Calculated properties

When beta-niobium monohydride is calculated with r²SCAN-L, the computed energy band gap is 0.00 eV.
When the (01-1) surface of In4Sn3O12 (P1) (ending in O over O and 3 O, from the bulk band edges) is calculated with r2SCAN meta-GGA, the E_vac − E_CBM is 5.48 eV.